{"compound": "Ca2HgNAs", "space_group": "P4/mmm", "method": "HSE", "C33 [GPa]": 138.7, "C44 [GPa]": 42.23, "Poisson's ratio (Hill)": 0.242, "polycrystalline longitudinal sound velocity [km s⁻¹]": 4.625, "transverse wave speed c_T in a polycrystalline solid [km s⁻¹]": 2.698, "Debye characteristic temperature from elastic data [K]": 326.2}
{"compound": "MoW2N3", "space_group": "R32, #155", "method": "HSE12s", "C33 [GPa]": 812.7, "C44 [GPa]": 151.8, "Poisson's ratio (Hill)": 0.294, "polycrystalline longitudinal sound velocity [km s⁻¹]": 7.043, "transverse wave speed c_T in a polycrystalline solid [km s⁻¹]": 3.807, "Debye characteristic temperature from elastic data [K]": 589.3}
{"compound": "Mg10Si3O14(OH)4", "space_group": "Pnn2", "method": "rev-vdW-DF2", "C33 [GPa]": 270, "C44 [GPa]": 86.1, "C66 [GPa]": 85.3}
{"compound": "ScPt6Zn", "space_group": "P4/mmm", "method": "GGA-PBEsol", "C33 [GPa]": 331.7, "C44 [GPa]": 127.3, "Poisson's ratio (Hill)": 0.314, "polycrystalline longitudinal sound velocity [km s⁻¹]": 4.566, "transverse wave speed c_T in a polycrystalline solid [km s⁻¹]": 2.377, "Debye characteristic temperature from elastic data [K]": 321.3}
{"compound": "ThCdNAs", "space_group": "R-3m", "method": "revPBE0+SOC", "C33 [GPa]": 144.9, "C44 [GPa]": 52.51, "Poisson's ratio (Hill)": 0.265, "polycrystalline longitudinal sound velocity [km s⁻¹]": 4.257, "transverse wave speed c_T in a polycrystalline solid [km s⁻¹]": 2.407, "Debye characteristic temperature from elastic data [K]": 288.6}
{"compound": "γ-copper(I) bromide", "space_group": "F-43m, #216", "method": "optB86b-vdW", "C33 [GPa]": 56.1, "C44 [GPa]": 15.5, "C66 [GPa]": 15.5, "expt.": "C44 = 14.7 GPa"}
{"compound": "BaAu2O2", "space_group": "I4_1/amd, #141", "method": "GGA-PBEsol", "C33 [GPa]": 172.1, "C44 [GPa]": 1.69, "Poisson's ratio (Hill)": 0.436}
{"compound": "ScTiRu", "space_group": "P-62m", "method": "HSE", "C33 [GPa]": 156.2, "C44 [GPa]": 30.39, "Poisson's ratio (Hill)": 0.409, "polycrystalline longitudinal sound velocity [km s⁻¹]": 5.256, "transverse wave speed c_T in a polycrystalline solid [km s⁻¹]": 2.061, "Debye characteristic temperature from elastic data [K]": 266.9}